First-principles data

ordered BiSb0.5As0.5 (space group R3m) by r²SCAN+rVV10 => colour CIELAB (L*) 81, colour CIELAB (a*) -2, colour CIELAB (b*) -4, colour CIELAB (C*) 4
LiAl5S8 (space group Pmma) by r2SCAN meta-GGA => net moment 0.00 μB per atom
SiSe2 (space group I-42d) by r²SCAN and r²SCAN+rVV10 => highest polar longitudinal frequency 467 cm-1
Mn2OF3 (space group Imma) by HSE06 hybrid DFT => electronic permittivity 4.11, refractive index 2.03, birefringence 0.524, reflectance below the gap 0.115, electronic polarisability 8.70 Å³ per formula unit
non-crystalline Al3NO3, F in an interstitial position (F_i) by HSE06 hybrid DFT (remark: this method failed its lab check in oxides; a learned potential made the glass; the carrier often lies away from the defect) => standard deviation over sites of the transition level above valence band (0/-1) 0.41 eV
Ba6ZnSnO2 (space group Amm2), (011) surface by r2SCAN meta-GGA (remark: on the first side of (011), N next to Ba, H to O) => energy of NH3's fragments side by side in r2SCAN -0.46 eV
CoPd2Te2 (space group Ibam) by Ziman's formula (on r²SCAN's electron-phonon coupling, with PBEsol's spin-orbit correction) => rise of the phonon-limited resistivity with temperature at 300 K in r2SCAN, with any correction for spin-orbit coupling 0.352 % per K
NbW2Mo4 (space group C2/m), -0.8% uniaxial strain along [001] by DFT (PBEsol) => volume 15.7 Å³ per atom
La3ZnGe3 (space group Imm2) by r2SCAN meta-GGA => plasma frequency 1.69 eV, rms Fermi velocity 2.48 ×10⁵ m/s, resistivity times mean free path 47.1 ×10⁻¹⁶ Ω m², lowest plasma frequency 0.59 eV, highest plasma frequency 2.64 eV, resistivity times mean free path along best axis 20.9 ×10⁻¹⁶ Ω m²
MgMn2AuN (space group P4/mmm) by r2SCAN meta-GGA => mean Bader basin volume (Mg) 5.2 Å³, mean Bader basin volume (Mn) 11.6 Å³, mean Bader basin volume (Au) 28.3 Å³, mean Bader basin volume (N) 12.4 Å³
MgPdAuGa (space group F-43m) by r2SCAN meta-GGA => reflectance (450 nm) 45 %, reflectance (550 nm) 26 %, reflectance (633 nm) 81 %, reflectance (650 nm) 85 %
Al6PAs5 (space group P3m1) by GFN1-xTB (tight binding) => volume 21.6 Å³ per atom